Computed values

## Rb2CoPt2Se4 (C2/m, monoclinic)
r²SCAN+rVV10 results
avg. spin mag. moment per Co (own + induced): 1 μ_B

## CsScC2S6 (R-3)
PET-OMat-S (machine-learned potential) results
wavenumber of the lowest-lying optical phonon at the Brillouin zone centre (negative if imaginary): 19.79 cm-1

## KLaTe4 (P4/nbm, tetragonal)
r²SCAN+rVV10 shifted to the HSE06 gap results
n(E ⊥ c) at 589 nm: 4.58
real part of the refractive index for E ∥ c at 589 nm: 2.79

## C10H4O2S2 (P2_1/c, monoclinic)
r²SCAN+rVV10 results
electron DOS effective mass: 4.2 m_e
Nc at room temperature: 2.1e+20 cm^-3
energy offset of the second conduction band from the first: 0.00 eV
hole effective mass: 3.5 m_e
density of states effective mass of holes: 4.8 m_e
Nv at room temperature: 2.6e+20 cm^-3

## Nb2Cr4Zn3C3 (C2/c, monoclinic)
r²SCAN results
Nb 4d orbital occupancy per atom: 4.2
normalized first moment of the occupied Nb 4d projected density of states about EF: -3.06 eV
Cr 3d orbital occupancy per atom: 5.2
normalized first moment of the occupied Cr 3d projected density of states about EF: -2.55 eV
Zn 3d orbital occupancy per atom: 9.9
normalized first moment of the occupied Zn 3d projected density of states about EF: -7.28 eV

## Ni9AlGe2 (P4/mmm)
r²SCAN results
ε1 at 633 nm: -14
imaginary part of the dielectric function at 633 nm: 28

## Au2In3Sn (R3m, rhombohedral)
r²SCAN results
incompressibility: 69 GPa

## YFe2Al3 (Cmcm, orthorhombic)
r²SCAN results
total magnetic moment per atom: 0.62 μB per atom

## SrZn4Sn3 (P4/mmm, tetragonal)
r²SCAN results
volume-normalised absorption cross-section of a small spherical particle in water over 400–700 nm: 10 μm²/μm³
volume-normalised absorption cross-section of a small spherical particle in water over 700–1350 nm: 4.7 μm²/μm³

## CrMnPtGa (F-43m, cubic)
r²SCAN results
g(EF): 0.74 per eV per atom

## Pd8InTe2 (C2/m)
r²SCAN results
average imaginary part of the interband relative permittivity (800–2500 nm): 39

## Rb2AcTa2O7 (I4/mmm, tetragonal)
r²SCAN results
volume-normalised absorption cross-section of a small spherical particle in water over 400–700 nm: 2.3 μm²/μm³
volume-normalised absorption cross-section of a small spherical particle in water over 700–1350 nm: 21 μm²/μm³

## Mg4SSe3 (Pmm2)
BLYP+D3(BJ) results
calculated lowest direct band-gap energy E_dir: 3.132 eV

## PtPdTe3Se (P3m1, trigonal), ultrathin sheet, 3 layers
r²SCAN+D3(BJ) results
cleaving energy: 0.80 J/m²

## W2Co3Ni3 (R32, rhombohedral)
r²SCAN results
DOS(EF) (with SOC): 0.62 per eV per atom
E_coh with spin-orbit coupling: 5.22 eV/atom

## V3O4F2 (P-1, triclinic)
r²SCAN+U results
total magnetic moment per atom: 0.56 μB per atom